DFT results

We ran r²SCAN+U+rVV10 (on a learned potential's structures, which DFT didn't relax again where its forces were small, with any size correction from that potential's own relaxations) on Ca2NiF6 in P-3 (ion: F, by: vacancy, directions: 1) and found that its E$_{m}$(V_F) along the lowest-barrier path is 0.21 eV.